Simulation summary

At the r2SCAN level, CoGe4 in No. 139 shows a resistivity times mean free path along worst axis of 15.5 ×10⁻¹⁶ Ω m².

At the r2SCAN level, YRhPd2Ga4 in No. 166 shows a resistivity times mean free path along worst axis of 30.2 ×10⁻¹⁶ Ω m².

At the r2SCAN level, YZn8 in No. 139 shows a resistivity times mean free path along worst axis of 19.2 ×10⁻¹⁶ Ω m².

At the r2SCAN level, MgCu4Sb2 in P42/mnm shows a resistivity times mean free path along worst axis of 34.5 ×10⁻¹⁶ Ω m².

At the r2SCAN level, PdCd2In in No. 194 shows a resistivity times mean free path along worst axis of 21.8 ×10⁻¹⁶ Ω m².

At the r2SCAN level, Mg3Ni2Si4 in C2/m shows a resistivity times mean free path along worst axis of 24.9 ×10⁻¹⁶ Ω m².

According to r2SCAN, Cu2AsTeSe2 in No. 36 has a resistivity times mean free path along worst axis of 39.8 ×10⁻¹⁶ Ω m².

At the r2SCAN level, MgZr5Zn4 in P4/mmm shows a resistivity times mean free path along worst axis of 56.4 ×10⁻¹⁶ Ω m².

At the r2SCAN level, Ca2In3Sn3 in No. 47 shows a resistivity times mean free path along worst axis of 12.3 ×10⁻¹⁶ Ω m².

At the r2SCAN level, Cu5Zn in No. 189 shows a resistivity times mean free path along worst axis of 7.91 ×10⁻¹⁶ Ω m².

According to r2SCAN, La2Ru2Ir3B4 in No. 69 has a resistivity times mean free path along worst axis of 21.8 ×10⁻¹⁶ Ω m².

At the r2SCAN level, Ni3Zn2B in No. 12 shows a resistivity times mean free path along worst axis of 15.7 ×10⁻¹⁶ Ω m².

According to r2SCAN+rVV10, AgSe in Cmcm has a resistivity times mean free path along worst axis of 165 ×10⁻¹⁶ Ω m².

At the r2SCAN level, TaW3Mo8 in No. 65 shows a resistivity times mean free path along worst axis of 8.79 ×10⁻¹⁶ Ω m².

According to r2SCAN, Sc2Cu3Ga5 in No. 36 has a resistivity times mean free path along worst axis of 50.1 ×10⁻¹⁶ Ω m².

According to r2SCAN, Ba3Pd8Ag in No. 160 has a resistivity times mean free path along worst axis of 28.9 ×10⁻¹⁶ Ω m².

At the r2SCAN level, La6AgSn in No. 139 shows a resistivity times mean free path along worst axis of 34.7 ×10⁻¹⁶ Ω m².

According to r2SCAN, NdNiGa4 in No. 63 has a resistivity times mean free path along worst axis of 27.5 ×10⁻¹⁶ Ω m².

According to r2SCAN, Sr4Ag2Zn in No. 166 has a resistivity times mean free path along worst axis of 21.3 ×10⁻¹⁶ Ω m².

At the r2SCAN level, BaIn5 in No. 65 shows a resistivity times mean free path along worst axis of 25.1 ×10⁻¹⁶ Ω m².

At the r2SCAN level, NiPd2Pt2 in No. 166 shows a resistivity times mean free path along worst axis of 19.8 ×10⁻¹⁶ Ω m² and a spin polarisation of current of 1 %.

According to r2SCAN+rVV10, La4RhPtTe2 in No. 10 has a resistivity times mean free path along worst axis of 25.9 ×10⁻¹⁶ Ω m².

At the r2SCAN level, HoNiAl4 in No. 63 shows a resistivity times mean free path along worst axis of 33.6 ×10⁻¹⁶ Ω m².

According to r2SCAN, Pt12AgSn3 in P4/mmm has a resistivity times mean free path along worst axis of 34.2 ×10⁻¹⁶ Ω m².